Simulation summary

We ran HSE06+BSE on H<sub>5</sub>NBr<sub>2</sub> (space group #44) and found that its binding energy E<sub>b</sub> of the lowest-energy direct exciton is 0.951 eV, its E<sub>X</sub> (lowest bright state) is 4.789 eV and its refractive index at λ = 589 nm from the Bethe–Salpeter equation is 1.827. When Zr5SnGe2 (space group I4/mcm) is calculated with r2SCAN, the reflectivity (450 nm) is 43 %, the reflectivity (550 nm) is 46 %, the reflectivity (633 nm) is 48 % and the reflectivity (650 nm) is 49 %.